Calculated properties

Within r²SCAN, Mn2 Na2 Se6 Si1 in No. 12 is found to have a site-projected magnetic moment of Mn of 3.95 μB and a site-projected magnetic moment of Si of 0.04 μB. Nb4 Ni1 P1 in No. 124 was studied in r²SCAN, where its pressure dependence ∂ν_i/∂P of the highest-frequency vibration equals 3.3 cm-1/GPa, its Grüneisen parameter γ_i of the highest-wavenumber mode equals 1.83, its lowest mode gamma of vibrations at 50 cm-1 or higher equals 1.1 and its incompressibility equals 206 GPa. Within r²SCAN, Cu1 Pd1 Pt1 Rh1 in No. 99 is found to have an E_f of -0.05 eV/atom. Within HSE06, on the structure from r2SCAN+rVV10, SnO (tin monoxide) in No. 146 is found to have an optical dielectric constant ε_∞ calculated with HSE06 of 6.74.